When AlN₂Ti (space group #141) is calculated with DFT-LDA, the calculated bandgap is 0.00 eV.
We ran r2SCAN meta-GGA on As₂NbSi₂Ta (space group #99) and found that its mean Bader effective charge Q_B of Ta is 1.26 e, its mean Bader effective charge Q_B of Nb is 1.16 e, its mean Bader effective charge Q_B of Si is -0.41 e and its mean Bader effective charge Q_B of As is -0.80 e.
When CuNi₁₂Sn₃ (space group #123) is calculated with r2SCAN meta-GGA, the DOS at E_F with SOC is 0.79 per eV per atom.
When CeEu₂Si₄ (space group #71) is calculated with r2SCAN meta-GGA, the worst-axis resistivity scaling figure of merit ρ_0 × λ is 47.9 ×10⁻¹⁶ Ω m².
We ran r2SCAN meta-GGA on BaZnOSe (space group Cmcm) (at 300 K) and found that its phonon thermal conductivity (κ_ph) is 2.2 W m⁻¹ K⁻¹, its lattice thermal conductivity κ_l in the absence of isotopic disorder is 2.2 W m⁻¹ K⁻¹, its lattice thermal conductivity of a polycrystal with 100 nm grains is 1.8 W m⁻¹ K⁻¹, its lattice thermal diffusivity α_L is 1.2 mm²/s, its ρc_v is 1.83 MJ/(m³ K) and its heat-capacity-weighted anharmonic linewidth (% of frequency) is 4.6.
We ran DFT (PBEsol) on AlBP₂ (space group #160) and found that its Debye characteristic temperature from elastic data is 662.1 K.
We ran r2SCAN+rVV10 on NbAu₂ (101̄1) on an Al (110) substrate and found that its work of separation per unit area is 2.94 J m⁻², its minimum interfacial distance is 2.41 Å and its work function of NbAu₂ minus that of Al is 0.604 eV.
We ran r2SCAN meta-GGA on Li3TmBi2Se6 (space group C2/m) and found that its principal component of the electric field gradient at the bismuth site is 1.31 ×10²¹ V/m², its quadrupole asymmetry parameter for bismuth is 0.28, its magnitude of e²qQ/h at the Bi site is 13.3 MHz and its highest zero-field quadrupole resonance frequency of the Bi nuclei is 2.21 MHz.
When AsBr₂ClSr₃ (space group #123) ((001) plane strained biaxially by +0.5%) is calculated with DFT-LDA, the calculated lowest direct bandgap is 1.420 eV.
We ran r2SCAN meta-GGA on Cu₂HfIn₂Ni₂Zr (space group #115) and found that its wavelength of the reflectance dip is 500 nm and its R at the reflectance dip is 39 %.
When a Na antisite on the Mg site in Mg₂Na₁₄Te₉ (space group #147) (in the growth regime where the defect forms most readily) is calculated with r2SCAN+rVV10 with HSE06 band edges (remark: further charges may be stable), the formation energy E_f of the defect with charge +1 for a Fermi level at the top of the valence band is 1.17 eV, the formation energy E_f of the defect with charge 0 for a Fermi level at the top of the valence band is 0.88 eV and the formation energy E_f of the defect with charge -1 for a Fermi level at the top of the valence band is 1.86 eV.
When N₃ScZr₂ (space group #164) is calculated with r2SCAN meta-GGA, the absorption cross section per unit volume of a small sphere in water from 400 to 700 nm is 51 μm²/μm³ and the absorption cross section per unit volume of a small sphere in water from 700 to 1350 nm is 2.0 μm²/μm³.
We ran r2SCAN+U on CoF2 (space group P42/mnm) (at 300 K) and found that its third- to second-order force ratio F_3/F_2 in percent at classical thermal displacements is 21, its 4ph percentage of the scattering rate of heat-carrying modes is 13 and its coherence contribution to lattice thermal conductivity in percent is 3.
We ran r2SCAN+rVV10 with HSE06 band edges on a Cu vacancy in AlCuTe₂ (space group #122) and found that its (-1/0) acceptor level above the valence band is 0.06 eV and its (-1/0) acceptor level below the conduction band is 2.21 eV.
We ran r2SCAN meta-GGA on an Au dopant on a Mg site in MgSe₂TeZn₂ (space group #44) (1 out of 5) and found that its net μ_spin per cell is 1 Bohr magnetons and its maximum atom-resolved spin moment is 0.193 Bohr magnetons.
We ran r2SCAN meta-GGA on Cu₂InYb₂ (space group #127) and found that its PDOS(E_F) of ytterbium 5d orbitals per eV per atom of Yb is 0.51, its PDOS(E_F) of ytterbium 4f orbitals per eV per atom of Yb is 1.08, its PDOS(E_F) of copper 3d orbitals per eV per atom of Cu is 0.077, its PDOS(E_F) of indium 5s orbitals per eV per atom of In is 0.029 and its PDOS(E_F) of indium 5p orbitals per eV per atom of In is 0.70.